GW (G0W0 from HSE06) predicts that Al6P3AsSb2 (space group P3m1) has a computed min. direct gap of 1.684 eV.
r2SCAN+rVV10 predicts that K3NpSn2S6 (space group C2/m) has a density of states at the Fermi level of 0.28 per eV per atom.
DFT-r2SCAN gives Be3Ac4O9 (space group R3) a ρ_calc of 7.97 g/cc, a signed distance to the hull of all other phases (positive above) of 35 meV/atom and an E_coh per atom of 6.52 eV/atom.
DFT-r2SCAN gives GdIr2Si2 (space group P4/nmm) a ρλ along the worst axis of 43.3 ×10⁻¹⁶ Ω m².
DFT-r2SCAN gives a neutral bismuth vacancy in δ-bismuth triborate (Bi-rich) a formation energy of the unrelaxed defect of 9.22 eV and a net moment change of 1 μB.
MACE-MPA-0 (machine-learned potential) gives Rb2LiTcO4 (space group I-4) a GH of 16.78 GPa, a Hill-averaged Young's modulus of 43.00 GPa, a C11 of 71.07 GPa, a C12 of 19.87 GPa, a C13 of 23.54 GPa and a C33 of 34.81 GPa.
r2SCAN+U gives AlFeBi2O6 (space group R3) (at 300 K) a lattice thermal conductivity along the a axis within a single 100 nm grain of 2.4 W/(m·K), a lattice thermal conductivity along the b axis within a single 100 nm grain of 2.4 W/(m·K) and an intragrain lattice thermal conductivity along c for a grain size of 100 nm of 2.1 W/(m·K).
DFT-r2SCAN predicts that LaPd2As2 (space group I4/mmm) has a heat of formation of -1.00 eV/atom.
DFT-r2SCAN predicts that SnIn5Sr2 (space group I4mm) has an intraband plasma frequency of 4.03 eV, a Fermi-surface rms average of vF of 7.36 ×10⁵ m/s, a ρλ of 23.9 ×10⁻¹⁶ Ω m², a lowest plasma frequency ωp of 3.88 eV, a largest principal plasma frequency of 4.11 eV and a resistivity × MFP along the best axis of 23.9 ×10⁻¹⁶ Ω m².
r2SCAN+rVV10 gives the cubic YB12(111)/cubic LaRh2(111) interface a work of separation of 4.43 J/m2, a shortest interatomic distance across the interface of 2.33 angstrom and a work function difference (YB12 minus LaRh2) of 2.81 eV.
DFT-r2SCAN predicts that AlAuTi (space group P63/mmc) has a heat of formation of -0.56 eV/atom.
PBEsol+SOC predicts that Co2BaF6 (space group P-31m) has a net spin moment of 0.67 μB per atom.
DFT-r2SCAN predicts that the (010) surface plane of MnSbS2Cl (space group Pnma) (7.5 Å film) (remark: not the ground state) has a surface ionization potential (IP) of 5.56 eV.
DFT-r2SCAN predicts that Pt2Pd5 (space group C2/m) has a C11 of 284 GPa, a C12 of 180 GPa, a C13 of 151 GPa, a C22 of 242 GPa, a C23 of 175 GPa and a C33 of 284 GPa.
r2SCAN+rVV10 predicts that the cubic Co3O4(100)/cubic CoAl2O4(100) interface has a work of separation of 6.09 J/m2, a shortest interatomic distance across the interface of 1.89 angstrom and an interface dipole (ID) of -0.506 eV.
HSE06+BSE predicts that barium hexafluorozirconate (space group Fm-3m) (-0.75% biaxial strain in the (110) plane) has a lowest direct exciton binding energy of 3.844 eV, an EX (lowest bright state) of 6.322 eV, a threshold energy for strong absorption (10 per micrometer) of 6.718 eV, an optical reflectance for 589 nm light of 3.369 % and a 589 nm refractive index of 1.450.
r2SCAN+U predicts that ZrCrBa2O6 (space group I4/mmm) has a heat of formation of -3.13 eV/atom.
r2SCAN+rVV10 gives AuY4PTe2 (space group P2/m) a heat of formation of -1.48 eV/atom.
DFT-r2SCAN predicts that GaV2O6 (space group C2/m) has a net spin moment of 0.11 μB per atom.
r2SCAN+rVV10 with HSE06 band edges predicts that cubic Pt(110)/trigonal CaI2(0001) (remark: this method failed a lab check: a barrier's change between two metals on one substrate) has a barrier height ΦBn of 1.81 eV and a barrier height ΦBp of 2.47 eV.
r2SCAN+U gives CrMnAsO6 (space group P42nm) a pressure derivative of the band gap of 18.5 meV/GPa, a computed change in band gap per unit volumetric strain of -4.45 eV, a d(log moment)/d(log volume) of 0.42 and a hydrostatic bulk modulus of 240 GPa.
DFT-r2SCAN predicts that Mn2LaB6 (space group Immm) has an average QTAIM atomic volume of La of 17.7 Å³, an average QTAIM atomic volume of Mn of 9.0 Å³ and an average QTAIM atomic volume of B of 8.5 Å³.
r2SCAN shifted to the HSE06 gap gives Ca2Rb2O3 (space group P21/c) a refractive index n for 589 nm light polarised at 40° to the c axis of 1.74, a real part of the refractive index for E ∥ b at 589 nm of 1.75 and an index of refraction at 589 nm along a principal axis tilted 15° from a of 1.76.
B1WC predicts that AgC2N3 (space group Pnma) (+2% biaxial strain in the (001) plane, other dimensions held) has a computed E_gap of 4.93 eV.